Computed values

[AMSET without the carriers' screening of phonons (r²SCAN's bands fitted to HSE06's, with spin-orbit coupling)] Cu3CsS2 (P-3m1), temperature: 900, bands: hse06, carriers: holes, doping: 19: mobility of holes at 900 K by AMSET = 3 cm²/(V s), mobility of holes at 900 K by AMSET along the second-best axis = 4 cm²/(V s), share of polar phonons in the pure crystal's scattering of holes at 900 K = 98 %, rate at which polar phonons scatter holes in the pure crystal at 900 K = 517.8 per ps, mobility with 10¹⁹ holes per cm³ at 900 K by AMSET = 3 cm²/(V s), conductivity with 10¹⁹ holes per cm³ at 900 K by AMSET = 4 S/cm